{"formula": "SrMgIn", "sg": "P-62m, no. 189", "xc": "r²SCAN", "volume per atom [Å3/atom]": 30.7}
{"formula": "SrFe6Ge6", "sg": "P6/mmm, no. 191", "xc": "r²SCAN", "modulus of elasticity in shear [GPa]": 74.6, "Young modulus [GPa]": 183, "Poisson's ratio σ": 0.23, "density [g/cm³]": 7.44, "bulk modulus [GPa]": 112, "universal elastic anisotropy (AU)": 0.31}
{"formula": "Hf2MnAu", "sg": "P4/mmm", "xc": "PET-OMat-S (machine-learned potential)", "lowest optical phonon frequency at Γ (imaginary shown as negative) [1/cm]": 75.43}
{"formula": "La3O3(PO4)", "sg": "C2/m, no. 12", "xc": "r2SCAN shifted to the HSE06 gap", "refractive index n along [010] at λ = 589 nm": 1.83, "n (λ = 589 nm, E at 45° to a)": 1.87, "refractive index at 589 nm at 26° to the c axis": 1.87}
{"formula": "SrB6", "sg": "Pm-3m, no. 221", "xc": "r²SCAN", "2p-projected electron count per B site in the occupied bands": 2.5, "occupied B 2p band center relative to the Fermi level [eV]": -4.34}
{"formula": "Nb4V2Si5", "sg": "Ibam, no. 72", "xc": "PBEsol+DMFT at 600 K with a fixed double counting", "smaller of the magnetic-ion shares of the valence and conduction band edge states in DMFT, taken as 0 when no gap exists or a wide band sets it [%]": 0.00}
{"formula": "Ti2RhIr", "sg": "Cmcm, no. 63", "xc": "r²SCAN", "formation energy per atom [eV atom⁻¹]": -0.90}
{"formula": "Y2ZrAlN", "sg": "P4/mmm, no. 123", "xc": "r²SCAN", "Vzz at the Y nucleus [×10²¹ V/m²]": -13.2, "ηQ(Y)": 0.34, "Vzz at the Zr nucleus [×10²¹ V/m²]": -22.6, "ηQ(Zr)": 0.00, "absolute value of the nuclear quadrupole coupling constant of zirconium [MHz]": 96.3, "Zr NQR frequency ν_NQR (highest line) [MHz]": 28.9}
{"formula": "HfZr2GeO8", "sg": "Cmm2, no. 35", "xc": "LC-ωPBE", "computed lowest direct bandgap [eV]": 9.679}
{"formula": "δ-Pd2Al3", "sg": "P-3m1, no. 164", "xc": "GGA-PBEsol", "density of states N(E) averaged over approximately EF ± 0.4 eV [states/eV per atom]": 0.240}
{"formula": "HfNbMoS6", "sg": "R3, no. 146", "xc": "OFR2", "remark": "not the ground state", "density of states N(E) averaged over approximately EF ± 0.2 eV [states/eV per atom]": 0.496, "spin polarization ratio near the Fermi energy [%]": 13.37, "largest local spin magnetic moment μ_spin [μ_B]": 1.372}
{"formula": "stannite Cu2ZnSiTe4", "sg": "I-42m", "case": "Te vacancy, in the growth that favours it most", "xc": "r2SCAN+rVV10 with HSE06 band edges", "remark": "further charges may be stable", "defect formation energy at mid-gap [eV]": 2.51}
{"formula": "Na3AlAs2", "sg": "Ibam, no. 72", "xc": "r²SCAN", "band gap pressure coefficient [meV/GPa]": 172, "computed volumetric deformation potential of the energy gap [eV]": -4.12, "computed direct-gap volume deformation potential aV [eV]": -3.77, "bulk modulus [GPa]": 23.9}
{"formula": "LaTaN2S", "sg": "P4mm, no. 99", "xc": "r²SCAN", "density of states effective mass for electrons [m_0]": 0.79, "NC (300 K) [cm^-3]": 1.8e+19, "energy difference between the first and second conduction bands [eV]": 1.63, "effective mass of a hole (m*h) [m_0]": 1.7, "hole density-of-states effective mass [m_0]": 4.2, "VB effective density of states at 300 K [cm^-3]": 2.2e+20}
{"formula": "Re3Co", "sg": "R-3m, no. 166", "xc": "r²SCAN", "total magnetic moment per atom [μB/atom]": 0.14}
{"formula": "RuRh4Pt4", "sg": "I4/mmm, no. 139", "xc": "r²SCAN", "CIELAB lightness L*": 91, "CIE 1976 a* coordinate": -1, "CIELAB b*": 3, "colour coordinate C* (CIELAB)": 3}
{"formula": "Mg3IrPd2In3", "sg": "P-62m", "xc": "r²SCAN", "Vzz at the Mg nucleus [×10²¹ V/m²]": 0.41, "ηQ(Mg)": 0.61, "absolute value of the nuclear quadrupole coupling constant of magnesium [MHz]": 1.99, "Mg NQR frequency ν_NQR (highest line) [MHz]": 0.562, "Vzz at the In nucleus [×10²¹ V/m²]": -12.5, "ηQ(In)": 0.29}
{"formula": "CdHgTe2", "sg": "P21/c, no. 14", "case": "free-standing 2D crystal, 3 layers", "xc": "DFT-LDA", "me* [m_0]": 0.14}
{"formula": "NaNi(CO3)2", "sg": "R-3", "xc": "r2SCAN+U", "volume per atom [Å3/atom]": 10.3}
{"formula": "Ca2Rh3IrP4", "sg": "P-4m2, no. 115", "xc": "r²SCAN", "interband contribution to ε2 at 3 eV": 8.8, "interband contribution to ε2 at 5 eV": 6.4}
{"formula": "Ti2SnO6", "sg": "P-31m", "case": "O vacancy", "xc": "r2SCAN with HSE06 band edges", "remark": "further charges may be stable", "spectral width of the emission at T = 300 K (h⁺ capture, initial q = 0) [eV]": 0.66}
{"formula": "Pu7AsCl12", "sg": "R-3", "xc": "r2SCAN+U", "net μ_spin (SOC) [μB per formula unit]": 40.05}
{"formula": "Sb2Te2S", "sg": "R-3m, no. 166", "xc": "r2SCAN with spin–orbit coupling", "remark": "The undoped crystal's own electrons and holes change the coefficient by 10 μV/K or more up to 10¹⁸ per cm³ at 300 K, up to 10¹⁹ at 600 K and up to 10¹⁹ at 900 K, and the second set's often at heavier doping and lower temperature too. Those values hang on the gap, and on giving electrons and holes the same relaxation time. r2SCAN usually makes a gap too narrow. HSE06 gives these bands a gap of 0.15 eV", "intrinsic σ/τ along the a axis at 600 K [×10¹⁸ per Ω m s]": 0.62, "intrinsic σ/τ along the a axis at 900 K [×10¹⁸ per Ω m s]": 1.9, "conductivity-to-relaxation-time ratio (undoped, c direction, 600 K) [×10¹⁸ per Ω m s]": 0.24, "conductivity-to-relaxation-time ratio (undoped, c direction, 900 K) [×10¹⁸ per Ω m s]": 0.66}
{"formula": "BiP4O12", "sg": "C2/c", "xc": "HSE", "largest sphere-integrated Bi moment magnitude [μ_B]": 0.15}
{"formula": "Tl2CdSnTe4", "sg": "I-42m, no. 121", "xc": "HSE06 with spin–orbit coupling", "S (undoped, τ ∝ 1/DOS, 600 K) [uV/K]": 151, "S (undoped, τ ∝ 1/DOS, 900 K) [uV/K]": 136}
{"formula": "As2Te3(001) on a K2SnCl6(110) substrate", "xc": "r2SCAN+rVV10 with HSE06 band edges", "ΔEv (As2Te3 relative to K2SnCl6) [eV]": 3.41, "ΔEc (As2Te3 relative to K2SnCl6) [eV]": 0.38}
{"formula": "SrAlSiN3", "sg": "P21, no. 4", "case": "positive charge carriers (holes)", "xc": "r2SCAN with spin–orbit coupling", "S at carrier concentration 1e+18 cm⁻³ and T = 600 K [uV/K]": 619, "S at carrier concentration 1e+19 cm⁻³ and T = 600 K [uV/K]": 422, "S at carrier concentration 1e+20 cm⁻³ and T = 600 K [uV/K]": 231, "S at carrier concentration 1e+21 cm⁻³ and T = 600 K [uV/K]": 88}
{"formula": "Rb2Tl3InCl6", "sg": "C2/m, no. 12", "xc": "r2SCAN+rVV10", "average Bader charge of Rb [e]": 0.85, "average Bader charge of Tl [e]": 0.73, "average Bader charge of In [e]": 0.78, "average Bader charge of Cl [e]": -0.78}
{"formula": "PdSe", "sg": "R-3m, no. 166", "xc": "PET-MAD, harmonic, on a structure that the potential relaxed and DFT didn't", "MLIP-predicted lowest ω_opt(Γ) (< 0 if imaginary) [1/cm]": 96, "highest Γ-point phonon frequency without LO-TO splitting (machine-learning potential) [1/cm]": 221, "lowest phonon frequency at cell-doubling wavevectors from a machine-learning potential (negative if imaginary) [1/cm]": 29, "imaginary soft-mode frequency from an ML potential (most negative value, 0 if none) [1/cm]": 0, "maximum phonon frequency (machine-learning potential) [1/cm]": 223, "average vibrational frequency calculated with a machine-learned force field [1/cm]": 138}
{"formula": "V3Cr2W7", "sg": "Immm, no. 71", "case": "+1.2% biaxial strain in the (100) plane", "xc": "r²SCAN", "volume per atom [Å3/atom]": 14.6}
{"formula": "Mg6Ni16As7", "sg": "Fm-3m, no. 225", "xc": "r²SCAN", "3d-projected electron count per Ni site in the occupied bands": 9.0, "occupied Ni 3d band center relative to the Fermi level [eV]": -2.13, "4s-projected electron count per As site in the occupied bands": 1.6, "occupied As 4s band center relative to the Fermi level [eV]": -12.99, "4p-projected electron count per As site in the occupied bands": 4.1, "occupied As 4p band center relative to the Fermi level [eV]": -5.56}
{"formula": "Cs3AuBrF", "sg": "P21/m", "xc": "r2SCAN+rVV10", "energy above the convex hull [meV atom⁻¹]": 121, "cohesive energy [eV atom⁻¹]": 3.07, "density [g/cm³]": 4.31, "heat of formation with spin-orbit effects included [eV atom⁻¹]": -1.623}